Simulation summary

UCr2O6 in P-31m, absolute temperature 300 K by r²SCAN+U → κL along a in a single 100 nm grain 13 W/m-K, lattice thermal conductivity along the b axis within a single 100 nm grain 13 W/m-K, κL ∥ c (within one 100 nm grain) 13 W/m-K
Mg2Cr3VS8 in R-3m, at 300 K by r²SCAN → κL along a in a single 100 nm grain 3.8 W/m-K, lattice thermal conductivity along the b axis within a single 100 nm grain 3.8 W/m-K, κL ∥ c (within one 100 nm grain) 3.1 W/m-K